Simulation summary

formula	symmetry	method	result
Pd2GeTe6	P-3m1	r2SCAN meta-GGA	unit-cell volume 233.5 Å³; number of atoms in the cell 9
Ag2In2GeO6	C2/m	r2SCAN meta-GGA	volume of the unit cell (22 atoms) 321.4 Å³
BaCaTa2O6	I-42m	DFT (PBE)	conventional cell volume (20 atoms) 270.4 Å³
HfZrCoSi2	I-4m2	r2SCAN meta-GGA	volume of the conventional unit cell (10 atoms) 166.7 Å³
Cd3HgS3Se	Pm	Stillinger-Weber (force field)	conventional cell volume 204.9 Å³; number of formula units Z 1; volume per atom 25.62 Å³
Rb2Na2Se	R-3m	r2SCAN meta-GGA	unit cell volume (hexagonal axes) 672.0 Å³; number of formula units Z 3
CsPb(BF4)Cl2	P-4m2	r2SCAN meta-GGA	unit-cell volume 199.4 Å³; number of formula units Z 1
Rh5Sn3	Cmmm	r2SCAN meta-GGA	volume of the unit cell 255.5 Å³; number of formula units Z 2
MgHgTe2	I-42d	r²SCAN+rVV10	unit cell volume (16 atoms) 544.5 Å³; volume per atom 34.03 Å³
K2CoPdF6	P2_1/c	r²SCAN+U	volume of the unit cell 287.0 Å³; number of formula units Z 2
Y2HfZn3	C2/m	MACE-MPA-0 (machine-learned potential)	unit cell volume 251.2 Å³; number of formula units Z 2
RhNiZn2	P4/mmm	DFT-LDA	cell volume V 48.28 Å³; number of formula units Z 1; volume per atom 12.07 Å³